First-principles data

WO(P<sub>2</sub>O<sub>7</sub>) [No. 62] | r²SCAN + spin-orbit coupling | VB spin splitting 0.00 meV | valence-band linear Rashba/Dresselhaus spin-splitting coefficient 0.00 eV Å | energy separation of the spin-split conduction bands 0.00 meV | coefficient α of the linear-in-k spin splitting in the conduction band 0.00 eV Å